First-principles data

| formula | space group | functional | result |
|---|---|---|---|
| MnIrBe₂ | Fm3̄m | DFT-r2SCAN | cell volume (16 atoms) 171.0 Å³; volume per atom 10.69 Å³ |
| TeF4 | P212121 | DFT-r2SCAN | unit cell volume (Z = 4) 312.0 Å³; volume per atom 15.60 Å³ |
| ordered In₀.₅Ga₀.₂₅Al₀.₂₅N | R3m | DFT (LDA) | conventional cell volume (hexagonal axes) 310.2 Å³; number of atoms in the cell 24 |
| Ga₄Al₃As₃Sb₄ | R3m | HSEsol | conventional cell volume (hexagonal axes) 1083 Å³; number of atoms in the cell 42 |
| Li₂CoSnO₄ | P2/m | DFT-HSE06 | unit cell volume (Z = 1) 79.13 Å³ |
| Mg₂YIn₃ | Cmmm | SG4 | volume of the conventional unit cell 276.1 Å³; number of formula units Z 2 |
| Cs₂SrZn₂S₄ | C2/m | DFT-r2SCAN | conventional cell volume 507.3 Å³; number of atoms in the cell 18 |
| titanium niobium oxide (TiNb₂O₇) | Cm | DFT-r2SCAN | volume of the unit cell (Z = 6) 802.8 Å³; volume per atom 13.38 Å³ |